| crystal | space group | method | result |
|---|---|---|---|
| Nb₂ZnAl₃ | P6₃/mmc | PBEsol | volume of the conventional unit cell 182.8 Å³; number of formula units Z 2 |
| W3VSi8 | Cmmm | PBEsol | volume of the conventional unit cell (24 atoms) 317.2 Å³ |
| Co₄HfNbSi₄ | Cmmm | HSE06 | volume of the conventional unit cell 253.5 Å³; number of formula units Z 2; volume per atom 12.67 Å³ |
| RbNbF₆ | R3m | PBE | volume of the conventional unit cell (hexagonal axes, 24 atoms) 797.0 Å³ |